Computed values

compound; theory; work of separation [J/m²]; work of adhesion (at most twice the metal's surface energy) [J/m²]; contact angle [degrees]; spacing [Å]
rock salt-structured NbC(110) with a RuAl(110) overlayer; r2SCAN+rVV10; 4.14; 4.14; 58; 1.82